## Ta3Be2 (P4/mbm, #127)
r²SCAN results
DOS at the Fermi level (SOC included): 0.73 per eV per atom
cohesive energy Ec including the spin-orbit interaction: 6.24 eV atom⁻¹

## YPt3Zn2 (P6_3/mmc, #194)
r²SCAN results
DOS at the Fermi level (SOC included): 0.38 per eV per atom
cohesive energy Ec including the spin-orbit interaction: 4.61 eV atom⁻¹

## ThZn4Ga3 (P4/mmm, #123)
r²SCAN results
DOS at the Fermi level (SOC included): 0.19 per eV per atom

## Ca5MgAu6 (Immm, #71)
r²SCAN results
DOS at the Fermi level (SOC included): 0.55 per eV per atom